Computed values

Crystal, Symmetry, Method, Result
LiTlCoS₂, Imma, r2SCAN, volume of the conventional unit cell (Z = 8) 815.2 Å³; volume per atom 20.38 Å³
BaVO₃, P1, PBE+U, volume of the conventional unit cell (25 atoms) 338.8 Å³
CaMgSb₂, Pmmn, r2SCAN, volume of the conventional unit cell (Z = 2) 222.5 Å³
Ca₂As, Fm3̄m, r2SCAN+rVV10, volume of the conventional unit cell 335.4 Å³; number of atoms in the cell 12